With DFT-PBE, we obtain for half-Heusler ZrRuTe an enthalpy of formation of -0.69 eV/atom.